Computed values

## Mn2TiGa intermetallic [Fm-3m, no. 225]
r2SCAN results
wavelength at the reflectance minimum: 420 nm
R_min at the reflectivity dip: 42 %

## NbRhPt intermetallic [Cmcm, no. 63]
r2SCAN results
wavelength at the reflectance minimum: 440 nm
R_min at the reflectivity dip: 54 %

## Ca2YZn4Ge4 (calcium yttrium zinc germanide) [Immm, no. 71]
r2SCAN results
wavelength at the reflectance minimum: 730 nm
R_min at the reflectivity dip: 41 %

## Ti2TaTe6 (titanium tantalum telluride) [C2/m, no. 12]
r²SCAN+rVV10 results
wavelength at the reflectance minimum: 580 nm
R_min at the reflectivity dip: 30 %

## Zr2Te3 (zirconium telluride) [P21/m, no. 11]
r²SCAN+rVV10 results
wavelength at the reflectance minimum: 600 nm
R_min at the reflectivity dip: 33 %

## ScTc2Be9 intermetallic [P63/mmc, no. 194]
r2SCAN results
wavelength at the reflectance minimum: 450 nm
R_min at the reflectivity dip: 54 %

## HfAgIn2 [P4/mmm]
r2SCAN results
wavelength at the reflectance minimum: 500 nm
R_min at the reflectivity dip: 54 %

## Au2BiSb (gold bismuth antimonide) [Pmmn, no. 59]
r²SCAN+rVV10 results
wavelength at the reflectance minimum: 450 nm
R_min at the reflectivity dip: 57 %

## Ba3Zn8Ga3 [C2/m]
r2SCAN results
wavelength at the reflectance minimum: 630 nm
R_min at the reflectivity dip: 56 %

## Sr3Fe2RhO9 (strontium iron rhodium oxide) [P4/mmm, no. 123]
r²SCAN+U results
wavelength at the reflectance minimum: 470 nm
R_min at the reflectivity dip: 22 %

## ZnIn3 [R-3m]
r2SCAN results
wavelength at the reflectance minimum: 690 nm
R_min at the reflectivity dip: 77 %

## La2Pd6B (lanthanum palladium boride) [R-3m, no. 166]
r2SCAN results
wavelength at the reflectance minimum: 430 nm
R_min at the reflectivity dip: 41 %